Calculated properties

Within DFT-r2SCAN, Rh₄Cu₃Sb (I4/mmm, #139) (remark: metallic, and in good metals electrons carry most of the heat) is found to have a ratio of bulk to shear moduli (K/G) of 3.53, a P-wave velocity VP of 5.08 km/s, a sound velocity vT (shear mode) of 2.31 km/s, a mean sound velocity vm of 2.60 km/s, a Debye temperature (ΘD) of 324 K and a minimum lattice thermal conductivity of 0.94 W/(m K). CsGa₇ (R3̄m, #166) was studied in DFT-r2SCAN, where its Vzz at the Cs nucleus equals -4.60 ×10²¹ V/m², its cesium electric field gradient (EFG) asymmetry parameter equals 0.00, its absolute value of the nuclear quadrupole coupling constant of cesium equals 0.382 MHz and its highest pure quadrupole resonance frequency of cesium equals 0.082 MHz. Within DFT-r2SCAN, LiCuNp₂O₂Te₂ (P4̄m2, #115) is found to have an atomization energy per atom of 5.11 eV atom⁻¹, a density of 8.70 g/cm³ and a ΔHf (incl. SOC) of -2.004 eV atom⁻¹. C₆H₁₀N₄O₄ (P1̄, #2) was studied in r2SCAN+rVV10, where its average partial charge on carbon by Bader partitioning equals 0.96 e, its average partial charge on hydrogen by Bader partitioning equals 0.27 e, its average partial charge on oxygen by Bader partitioning equals -1.06 e and its average partial charge on nitrogen by Bader partitioning equals -1.06 e. SrLaZn2 (P4/mmm) was studied in DFT-r2SCAN, where its normalized volume derivative of the magnetic moment, (V/M)(dM/dV) equals 1.21 and its incompressibility K equals 36.7 GPa. Ti₃ZnO (Cmcm, #63) was studied in DFT-r2SCAN, where its bulk modulus B0 equals 159 GPa. the lithium cyanide (100) surface (Pnma, #62) was studied in DFT-r2SCAN, where its surface energy equals 0.22 J m⁻². Cu₂HgI₃Cl (Cm, #8) was studied in r2SCAN+rVV10, where its heat of formation equals -0.35 eV atom⁻¹. Hf₂TlC MAX phase was studied in the Boltzmann equation for a metal (r2SCAN, scaled by Ziman's formula, with PBEsol's spin-orbit correction), where its Ziman resistivity ρe-ph at T = 77 K (r²SCAN plus SOC correction, if any) equals 2.10 uOhm cm. Ag₈ZnGa₂ (C2/m, #12) was studied in DFT-r2SCAN, where its mean Bader atomic volume of silver equals 17.4 Å^3, its mean Bader atomic volume of zinc equals 13.9 Å^3 and its mean Bader atomic volume of gallium equals 15.4 Å^3. amorphous Si20S53Te27 was studied in r2SCAN+rVV10 (remark: a learned potential made the glass), where its density equals 3.16 g/cm³. Within r2SCAN+rVV10, Ba₄AuTe₃ (Pmmm, #47) is found to have a density of 5.61 g/cm³.